First-principles data

| Compound | Space group | System | Theory | Remark | Result |
|---|---|---|---|---|---|
| Cu2InBSe4 | Ama2 | - | DFT-PBEsol | doubtful: it relaxed to a cell whose proportions differ from the given one's by over 8% | energy relative to the I-4 ordering 36.45 meV/atom |
| Cd<sub>2</sub>Se<sub>3</sub>TeZn<sub>2</sub> | Cm | - | DFT (LDA) | - | calculated min. direct gap 0.474 eV |
| Cu<sub>4</sub>LiZn<sub>4</sub> | I4/mmm | - | DFT-HSE06 | - | enthalpy of formation -0.11 eV/atom |
| Al<sub>3</sub>B<sub>4</sub>HoO<sub>12</sub> | R32 | - | DFT-HSE06 | - | clamped-ion dielectric permittivity ε(∞) 3.01; refractive index n 1.74; linear birefringence 0.072; reflectance in the transparent region below the gap 0.072; electronic contribution to the polarizability 17.2 Å³ per formula unit |
| BCHf | P6<sub>3</sub>/mmc | - | TASK | - | electronic DOS in a window of about ±0.2 eV centered on the Fermi energy 0.347 states/eV per atom |
| glassy 86GeO<sub>2</sub>–14TiO<sub>2</sub> (mol%) | - | - | r2SCAN+rVV10 | a learned potential made the glass | mass density (ρ) 3.563 g/cm³; Young's modulus 44.812 GPa; mean cationic coordination number ⟨CN⟩ 4.115; average bond distance 1.764 Å; energy of formation -1.922 eV/atom |
| Ag2As2O7 | C2/c | - | DFT-r2SCAN | - | stiffness matrix element C<sub>46</sub> -16.4 GPa |
| AgMo<sub>6</sub>Se<sub>6</sub> | C2/m | - | r2SCAN+rVV10 | - | g(E<sub>F</sub>) 0.33 per eV per atom |
| GeS<sub>3</sub>Sn | P2<sub>1</sub>/c | 119Sn Mössbauer spectrum | r2SCAN+rVV10 | - | Sn IS vs. CaSnO<sub>3</sub> or SnO<sub>2</sub> 3.69 mm/s; quadrupolar splitting for Sn 1.12 mm/s; Sn-site V<sub>zz</sub> -13.4 ×10²¹ V/m²; asymmetry parameter η of the Sn EFG tensor 0.18 |
| InNbO3 | R-3 | - | r2SCAN shifted to the HSE06 gap | - | calculated blueshift of the absorption onset from the bandgap 0.67 eV; direct absorption onset at α = 10 μm⁻¹ 2.79 eV; direct-transition absorption coefficient α(589 nm) 0.39 per μm; ideal solar conversion efficiency of a 0.5 micron thick PV cell without phonon-assisted absorption 12.5 % |
| Cu<sub>3</sub>Pd<sub>3</sub>Se<sub>8</sub> | R-3m | - | DFT-r2SCAN | - | Bader partial charge averaged over Cu sites 0.50 e; Bader partial charge averaged over Pd sites 0.34 e; Bader partial charge averaged over Se sites -0.31 e |
| Nb2Mo2C3 | C2/m | - | DFT-r2SCAN | - | ρλ figure of merit along the worst transport axis 19.5 ×10⁻¹⁶ Ω m² |
| trigonal Hf<sub>2</sub>N<sub>2</sub>S(0001) grown on hexagonal GaN(10-10) | - | - | r2SCAN+rVV10 with HSE06 band edges | - | valence band discontinuity ΔE<sub>v</sub> (positive if higher in Hf<sub>2</sub>N<sub>2</sub>S) 0.758 eV; conduction band discontinuity ΔE<sub>c</sub> (positive if higher in Hf<sub>2</sub>N<sub>2</sub>S) -0.691 eV |
| MgMn<sub>4</sub>O<sub>22</sub>Si<sub>8</sub> | P-1 | - | r2SCAN+U | - | E above hull 78 meV/atom; calculated density 3.30 g/cm³ |
| Hf(AsO4)F | C2/m | - | DFT-r2SCAN | - | ⟨ε<sub>static</sub>⟩ 11.0; average polar optical phonon (POP) energy 64 meV; mean phonon energy 49 meV |
| ZrHfSnSe6 | P3m1 | - | r2SCAN+rVV10 | - | volume 25.8 Å^3/atom |
| KCuCl2F | I4/mcm | - | DFT-r2SCAN | - | energy offset ΔE to the next same-spin valence band 0.47 eV |
| CaRu<sub>2</sub>Si<sub>2</sub>Y | P4mm | - | DFT-r2SCAN | - | enthalpy of formation -0.79 eV/atom |
| antiperovskite NSbSr<sub>3</sub> | - | - | DFT-r2SCAN | - | volume 27.9 Å^3/atom |
| As<sub>2</sub>Se<sub>3</sub>Si<sub>3</sub> | P-1 | - | r2SCAN+rVV10 | - | volume 25.1 Å^3/atom |
| Ba2LaGaTeSe4 | Ima2 | (011) surface | DFT-r2SCAN | - | surface energy σ 0.44 J/m^2 |
| MnSn2(BO3)2 | C2/m | - | r2SCAN+U+rVV10 | - | Mn-site μ<sub>spin</sub> magnitude (incl. SOC) 4.25 Bohr magnetons |
| Ca<sub>2</sub>PdPtZn | Imm2 | - | DFT-r2SCAN | - | L* (CIELAB colour) 74; CIELAB a* (+ red, − green) -1; CIELAB b* (+ yellow, − blue) 5; C* value in CIELAB color space 5 |
| bcc V | - | - | r2SCAN+SOC | - | electronic DOS in a window of about ±0.4 eV centered on the Fermi energy 1.590 states/eV per atom |
| Ge<sub>2</sub>Sr<sub>3</sub>Zn<sub>4</sub> | C2/m | - | DFT-r2SCAN | - | Ge-site V<sub>zz</sub> 1.78 ×10²¹ V/m²; asymmetry parameter η of the Ge EFG tensor 0.09; absolute value of eQV_zz/h at the germanium nucleus 8.45 MHz; highest Ge NQR frequency 1.41 MHz |
| La2Si2O7 | P21/c | electrons | HSE06 with spin–orbit coupling | - | Seebeck coefficient at 300 K and a carrier concentration of 1e+18 cm⁻³ -411 μV/K; Seebeck coefficient at 300 K and a carrier concentration of 1e+19 cm⁻³ -219 μV/K; Seebeck coefficient at 300 K and a carrier concentration of 1e+20 cm⁻³ -88 μV/K |
| C<sub>8</sub>H<sub>12</sub>N<sub>6</sub>O<sub>7</sub> | P2<sub>1</sub> | - | r2SCAN+rVV10 | - | calculated direct gap E<sub>g</sub>^dir 2.26 eV |
| KAg3S2 | Fd-3m | - | DFT-r2SCAN | has imaginary modes | static dielectric constant 9.1 |
| B-terminated ScB<sub>2</sub>(0001) (aluminium diboride type) covered by Ru(0001) | - | - | r2SCAN+rVV10 | - | work of separation W<sub>sep</sub> 5.90 J/m^2; work of adhesion (lesser of the work of separation and twice the metal surface energy) 5.90 J/m^2; contact angle 35 deg; interface spacing 1.74 Å |
| CMgSnY<sub>2</sub> | P4/mmm | - | DFT-r2SCAN | - | enthalpy of formation -0.63 eV/atom |
| AuCu<sub>2</sub>Mg | I4/mmm | (100) surface plane, 7.7 Å film | r2SCAN+SOC | - | work function Φ 4.08 eV |
| In<sub>2</sub>Mg<sub>8</sub>Sb | C2/m | - | DFT-r2SCAN | - | absorption cross section per unit volume of a small sphere in water from 400 to 700 nm 8.2 μm²/μm³; absorption cross section per unit volume of a small sphere in water from 700 to 1350 nm 2.2 μm²/μm³ |